Computed values

We ran r2SCAN on F7Lu2Rb (I-4m2) and found that its magnetic moment per formula unit is 0.00 μB.

When ScGe2 (Cmcm) is calculated with PBEsol, the magnetic moment per formula unit is 0.00 μB.

We ran rev-vdW-DF2 on molybdenum trioxide (P-1) and found that its magnetic moment per formula unit is 0.00 μB.

We ran r2SCAN on Mg2BeP2 (P3m1) and found that its magnetic moment per formula unit is 0.00 μB.